| crystal | space group | functional | volume [Å³/atom] |
|---|---|---|---|
| Ru2Pt | P-3m1 | r²SCAN | 14.2 |